At the r2SCAN level, rhombohedral YZrP2 (space group R-3m, no. 166) shows a stiffness coefficient c11 of 208 GPa, a stiffness coefficient c12 of 56.5 GPa, a stiffness coefficient c13 of 79.0 GPa, a stiffness coefficient c33 of 189 GPa, a stiffness coefficient c44 of 97.2 GPa and a stiffness coefficient c14 of 30.3 GPa.